DFT results

We ran r2SCANh on Zn18Ga3Al20As19S20 [Cm, #8] and found that its conventional cell volume (Z = 2) is 3421 Å³.
We ran rev-vdW-DF2 on WMo3Se4Te4 [Pm, #6] and found that its volume of the unit cell is 275.9 Å³, its number of formula units Z is 1 and its volume per atom is 22.99 Å³.
When SrLa2Zn3 [P4/mmm, #123] is calculated with DFT (PBEsol), the conventional cell volume (6 atoms) is 156.5 Å³ and the volume per atom is 26.08 Å³.
We ran vdW-DF-C09 on K2MgGeO4 [I-4] and found that its unit cell volume is 244.6 Å³ and its number of formula units Z is 2.